Computed values

| formula | symmetry | case | functional | Seebeck coefficient with 10¹⁹ holes per cm³ at 900 K from the bands alone [μV/K] | conductivity mass with 10¹⁹ holes per cm³ at 900 K [mₑ] | complexity factor with 10¹⁹ holes per cm³ at 900 K | peak power factor with holes at 900 K for 10 fs [μW/(cm K²)] | peak power factor with holes at 900 K for 10 fs along the best axis [μW/(cm K²)] | ratio of the best axis's peak power factor with holes at 900 K to the worst axis's at that doping |
|---|---|---|---|---|---|---|---|---|---|
| Cs2P2S6 | Immm, No. 71 | temperature: 900, bands: hse06, doping: 19 | Boltzmann transport at a constant relaxation time (r²SCAN's bands fitted to HSE06's, with spin-orbit coupling) | 548 | 2.59 | 0.9 | 23.3 | 52.9 | 13.6 |